{"compound": "CdNiMg2", "space_group": "Fm-3m", "method": "HSE06", "C44 [GPa]": 50.19, "ν_H": 0.333}
{"compound": "SnCu2MgSe4", "space_group": "P-42m", "method": "HSE06", "C44 [GPa]": 30.93, "ν_H": 0.322}
{"compound": "Ti3NbC2N2", "space_group": "P4mm", "method": "PET-OMAD-S (machine-learned potential)", "C44 [GPa]": 132.3, "ν_H": 0.238, "polycrystalline P-wave velocity [km s⁻¹]": 8.933, "polycrystalline transverse sound velocity [km s⁻¹]": 5.240, "Debye temperature derived from elastic moduli [K]": 804.9}
{"compound": "In2AgPSe2", "space_group": "I-4m2", "method": "PBEsol", "C44 [GPa]": 23.34, "ν_H": 0.356, "polycrystalline P-wave velocity [km s⁻¹]": 3.878, "polycrystalline transverse sound velocity [km s⁻¹]": 1.831, "Debye temperature derived from elastic moduli [K]": 205.3}
{"compound": "PbWF6", "space_group": "I4/m", "method": "MACE-MPA-0 (machine-learned potential)", "remark": "doubtful", "C44 [GPa]": 6.92, "ν_H": 0.335, "polycrystalline P-wave velocity [km s⁻¹]": 3.840, "polycrystalline transverse sound velocity [km s⁻¹]": 1.911, "Debye temperature derived from elastic moduli [K]": 225.0}
{"compound": "LiTa8", "space_group": "I4/mmm", "method": "PET-OMAD-S (machine-learned potential)", "C44 [GPa]": 57.08, "ν_H": 0.383, "polycrystalline P-wave velocity [km s⁻¹]": 3.752, "polycrystalline transverse sound velocity [km s⁻¹]": 1.635, "Debye temperature derived from elastic moduli [K]": 213.2}
{"compound": "CrNb2Ti2N5", "space_group": "R-3m", "system": "R-3m order with 43% unlike pairs", "method": "MACE-MPA-0 (machine-learned potential)", "C44 [GPa]": 171.6, "maximum zone-centre vibrational frequency of the computational cell [cm^-1]": 560.5, "total energy with respect to the R-3m configuration with 29% unlike-atom pairs [meV per atom]": 2.566, "ν_H": 0.305, "polycrystalline P-wave velocity [km s⁻¹]": 8.008, "polycrystalline transverse sound velocity [km s⁻¹]": 4.239}
{"compound": "MnFe4Co2Ni", "space_group": "I4/mmm", "method": "PBEsol", "C44 [GPa]": 130.5, "ν_H": 0.319, "polycrystalline P-wave velocity [km s⁻¹]": 6.004, "polycrystalline transverse sound velocity [km s⁻¹]": 3.095, "Debye temperature derived from elastic moduli [K]": 463.5}
{"compound": "Zn2GeSiAs4", "space_group": "I-4", "method": "MACE-MPA-0+D3(BJ) (machine-learned potential)", "C44 [GPa]": 41.90, "ν_H": 0.325, "polycrystalline P-wave velocity [km s⁻¹]": 4.778, "polycrystalline transverse sound velocity [km s⁻¹]": 2.430, "Debye temperature derived from elastic moduli [K]": 289.3}
{"compound": "Mo4Cr", "space_group": "R-3m", "method": "PET-OMat-S (machine-learned potential)", "C44 [GPa]": 118.1, "ν_H": 0.309, "polycrystalline P-wave velocity [km s⁻¹]": 6.271, "polycrystalline transverse sound velocity [km s⁻¹]": 3.297, "Debye temperature derived from elastic moduli [K]": 445.1}
{"compound": "CrZnN2", "space_group": "P63mc", "method": "PET-OMat-S (machine-learned potential)", "C44 [GPa]": 76.62, "maximum zone-centre vibrational frequency of the computational cell [cm^-1]": 810.9, "ν_H": 0.280, "polycrystalline P-wave velocity [km s⁻¹]": 8.031, "polycrystalline transverse sound velocity [km s⁻¹]": 4.437, "Debye temperature derived from elastic moduli [K]": 700.0}
{"compound": "chalcopyrite MgSiP2", "space_group": "I-42d", "method": "PBEsol", "C44 [GPa]": 50.01, "ν_H": 0.315, "polycrystalline P-wave velocity [km s⁻¹]": 7.184, "polycrystalline transverse sound velocity [km s⁻¹]": 3.736, "Debye temperature derived from elastic moduli [K]": 453.3}
{"compound": "Y3RuAu2", "space_group": "P4/mmm", "method": "SevenNet-0 (machine-learned potential)", "C44 [GPa]": 21.52, "ν_H": 0.396, "polycrystalline P-wave velocity [km s⁻¹]": 3.704, "polycrystalline transverse sound velocity [km s⁻¹]": 1.538, "Debye temperature derived from elastic moduli [K]": 184.0}
{"compound": "Zn2CdMgS4", "space_group": "R3m", "method": "PET-MAD-S 1.6 (machine-learned potential)", "C44 [GPa]": 18.87, "ν_H": 0.341, "polycrystalline P-wave velocity [km s⁻¹]": 5.049, "polycrystalline transverse sound velocity [km s⁻¹]": 2.479, "Debye temperature derived from elastic moduli [K]": 297.0}
{"compound": "ScY4Sb5", "space_group": "I4/m", "method": "MACE-MPA-0 (machine-learned potential)", "C44 [GPa]": 24.70, "ν_H": 0.248, "polycrystalline P-wave velocity [km s⁻¹]": 4.312, "polycrystalline transverse sound velocity [km s⁻¹]": 2.496, "Debye temperature derived from elastic moduli [K]": 268.0}
{"compound": "Fe3Co5Pd2", "space_group": "P3m1", "method": "EAM (force field)", "C44 [GPa]": 45.62, "ν_H": 0.360, "polycrystalline P-wave velocity [km s⁻¹]": 4.932, "polycrystalline transverse sound velocity [km s⁻¹]": 2.303, "Debye temperature derived from elastic moduli [K]": 336.1}
{"compound": "InCd2NaS4", "space_group": "I-42m", "method": "PET-OMAD-S (machine-learned potential)", "C44 [GPa]": 19.58, "ν_H": 0.374, "polycrystalline P-wave velocity [km s⁻¹]": 4.042, "polycrystalline transverse sound velocity [km s⁻¹]": 1.813, "Debye temperature derived from elastic moduli [K]": 206.7}
{"compound": "V3HfC3Si", "space_group": "R3m", "method": "MACE-MPA-0 (machine-learned potential)", "C44 [GPa]": 86.01, "ν_H": 0.291, "polycrystalline P-wave velocity [km s⁻¹]": 6.706, "polycrystalline transverse sound velocity [km s⁻¹]": 3.638, "Debye temperature derived from elastic moduli [K]": 539.1}
{"compound": "Ti6N", "space_group": "P-31m", "method": "GFN1-xTB (tight binding)", "C44 [GPa]": 59.26, "ν_H": 0.335, "polycrystalline P-wave velocity [km s⁻¹]": 7.480, "polycrystalline transverse sound velocity [km s⁻¹]": 3.726, "Debye temperature derived from elastic moduli [K]": 498.3}
{"compound": "TiAu5", "space_group": "P-62m", "method": "HISS", "C44 [GPa]": 29.22, "ν_H": 0.385, "polycrystalline P-wave velocity [km s⁻¹]": 3.545, "polycrystalline transverse sound velocity [km s⁻¹]": 1.531, "Debye temperature derived from elastic moduli [K]": 200.2}
{"compound": "GaPd2SrP", "space_group": "I4mm", "method": "PET-OMAD-S (machine-learned potential)", "C44 [GPa]": 48.12, "ν_H": 0.321, "polycrystalline P-wave velocity [km s⁻¹]": 4.272, "polycrystalline transverse sound velocity [km s⁻¹]": 2.193, "Debye temperature derived from elastic moduli [K]": 277.2}
{"compound": "WTaSi2C4", "space_group": "P3m1", "method": "PET-OMAD-S (machine-learned potential)", "C44 [GPa]": 49.55, "ν_H": 0.331, "polycrystalline P-wave velocity [km s⁻¹]": 6.337, "polycrystalline transverse sound velocity [km s⁻¹]": 3.183, "Debye temperature derived from elastic moduli [K]": 466.7}
{"compound": "Ti2WTa3C6", "space_group": "P-3m1", "method": "MACE-MPA-0 (machine-learned potential)", "C44 [GPa]": 224.5, "ν_H": 0.256, "polycrystalline P-wave velocity [km s⁻¹]": 7.181, "polycrystalline transverse sound velocity [km s⁻¹]": 4.115, "Debye temperature derived from elastic moduli [K]": 616.9}
{"compound": "Cu6TaVTe8", "space_group": "P-4m2", "method": "PET-OMat-S (machine-learned potential)", "C44 [GPa]": 17.46, "ν_H": 0.246, "polycrystalline P-wave velocity [km s⁻¹]": 2.904, "polycrystalline transverse sound velocity [km s⁻¹]": 1.685, "Debye temperature derived from elastic moduli [K]": 186.7}
{"compound": "AlInScN3", "space_group": "P3m1", "method": "PET-MAD-S 1.6 (machine-learned potential)", "C44 [GPa]": 123.6, "ν_H": 0.244, "polycrystalline P-wave velocity [km s⁻¹]": 8.185, "polycrystalline transverse sound velocity [km s⁻¹]": 4.765, "Debye temperature derived from elastic moduli [K]": 714.4}
{"compound": "Co4Pt3Ni3", "space_group": "P3m1", "method": "EAM (force field)", "C44 [GPa]": 59.76, "ν_H": 0.358, "polycrystalline P-wave velocity [km s⁻¹]": 4.420, "polycrystalline transverse sound velocity [km s⁻¹]": 2.077, "Debye temperature derived from elastic moduli [K]": 302.1}
{"compound": "AlBaSiF", "space_group": "P4/nmm", "method": "SevenNet-l3i5 (machine-learned potential)", "C44 [GPa]": 20.14, "ν_H": 0.333, "polycrystalline P-wave velocity [km s⁻¹]": 4.314, "polycrystalline transverse sound velocity [km s⁻¹]": 2.160, "Debye temperature derived from elastic moduli [K]": 257.2}
{"compound": "Hg2Cd2STe3", "space_group": "P3m1", "method": "PBEsol", "C44 [GPa]": 11.25, "ν_H": 0.366, "polycrystalline P-wave velocity [km s⁻¹]": 3.002, "polycrystalline transverse sound velocity [km s⁻¹]": 1.382, "Debye temperature derived from elastic moduli [K]": 146.1}
{"compound": "SnGaCuTe4", "space_group": "I-4", "method": "LDA", "C44 [GPa]": 24.61, "ν_H": 0.259, "polycrystalline P-wave velocity [km s⁻¹]": 3.211, "polycrystalline transverse sound velocity [km s⁻¹]": 1.830, "Debye temperature derived from elastic moduli [K]": 195.6}
{"compound": "AlGaIn2O6", "space_group": "P-6m2", "method": "PET-OMAD-S (machine-learned potential)", "C44 [GPa]": 98.85, "ν_H": 0.306, "polycrystalline P-wave velocity [km s⁻¹]": 6.863, "polycrystalline transverse sound velocity [km s⁻¹]": 3.627, "Debye temperature derived from elastic moduli [K]": 538.5}
{"compound": "FrCrTe2", "space_group": "R-3m", "system": "on the lattice of FrCrSe2", "method": "HSE06", "C44 [GPa]": 51.56, "largest on-site spin moment [μB]": 3.269, "ν_H": 0.316, "polycrystalline P-wave velocity [km s⁻¹]": 3.959, "polycrystalline transverse sound velocity [km s⁻¹]": 2.052, "Debye temperature derived from elastic moduli [K]": 227.7}
{"compound": "Mg2CdS3", "space_group": "I-4m2", "method": "PET-OMAD-S (machine-learned potential)", "C44 [GPa]": 25.32, "ν_H": 0.364, "polycrystalline P-wave velocity [km s⁻¹]": 5.121, "polycrystalline transverse sound velocity [km s⁻¹]": 2.367, "Debye temperature derived from elastic moduli [K]": 278.2}